DFT results

Calculations on W2CoNi [Pmmm] with PBEsol yield a unit cell volume of 51.30 Å³ and a number of atoms in the cell of 4.

Calculations on Ge7Sn [P3m1] with GFN1-xTB (tight binding) yield a unit cell volume of 201.7 Å³ and a number of formula units Z of 1.

Calculations on BaLaNiBiO6 [Cm] with CHGNet 0.3.0 (machine-learned potential) yield a unit cell volume (20 atoms) of 290.0 Å³.

With SevenNet-0 (machine-learned potential), we obtain for Mg2NiAg [P4/mmm] a unit cell volume (4 atoms) of 65.67 Å³ and a volume per atom of 16.42 Å³.

With PBEsol, we obtain for BaSb2 [P2_1/m] a unit cell volume (Z = 2) of 201.9 Å³.

With PBEsol, we obtain for Sn5Si3 [P-43m] a unit cell volume of 240.9 Å³ and a number of formula units Z of 1.

Calculations on TiRhCoCu [F-43m] with MACE-MPA-0 (machine-learned potential) yield a unit cell volume of 209.5 Å³ and a number of atoms in the cell of 16.

Calculations on SrRhAs [P2_13] with r2SCAN yield a unit cell volume (Z = 4) of 278.3 Å³.

With r2SCAN+rVV10, we obtain for tetragonal AgInS2 a unit cell volume of 387.8 Å³ and a number of atoms in the cell of 16.

Calculations on In2AlP3 [Cm] with r2SCAN yield a unit cell volume of 571.7 Å³ and a number of formula units Z of 4.

Calculations on Fe7Ir [P4/mmm] with r2SCAN yield a unit cell volume of 97.76 Å³ and a number of formula units Z of 1.

Calculations on Eu2PrZn2Al10 [Imm2] with PBE+U yield a unit cell volume (Z = 2) of 623.4 Å³ and a volume per atom of 20.78 Å³.